With DFT (PBEsol), we obtain for TiRuRhIn in F-43m a cell volume (16 atoms) of 241.9 Å³ and a volume per atom of 15.12 Å³. With r2SCAN meta-GGA, we obtain for LiKO in Pnma a cell volume (Z = 4) of 178.9 Å³ and a volume per atom of 14.91 Å³. Calculations on MnSbSe2Br in Pnma with r2SCAN+rVV10 yield a cell volume of 502.8 Å³ and a number of atoms in the cell of 20. Calculations on AlSrGeH in P3̄m1 with r2SCANh yield a cell volume (8 atoms) of 156.8 Å³. With DFT (PBEsol), we obtain for AgSe in F4̄3m a cell volume of 199.3 Å³ and a number of atoms in the cell of 8. With MACE-MPA-0 (machine-learned potential), we obtain for AgCo in Pm3̄m a cell volume (Z = 1) of 29.41 Å³ and a volume per atom of 14.70 Å³. Calculations on NbCa₃O₅ in P2₁/c with r2SCAN meta-GGA yield a cell volume of 471.6 Å³, a number of formula units Z of 4 and a volume per atom of 13.10 Å³. Calculations on Al₂InSb₃ in Imm2 with r2SCAN meta-GGA yield a cell volume of 375.3 Å³ and a number of formula units Z of 2. With DFT-LDA, we obtain for PbHgSSe in P3m1 a cell volume of 125.7 Å³, a number of formula units Z of 1 and a volume per atom of 31.42 Å³. With PET-MAD-S 1.6 (machine-learned potential), we obtain for Ag₂S₃ in Fdd2 a cell volume (Z = 8) of 936.6 Å³. With DFT (PBE), we obtain for ZnCuKTe₂ in I4̄m2 a cell volume (10 atoms) of 280.3 Å³ and a volume per atom of 28.03 Å³. With LAK, we obtain for delta-tantalum nitride in Fm3̄m a cell volume (Z = 4) of 86.72 Å³ and a volume per atom of 10.84 Å³.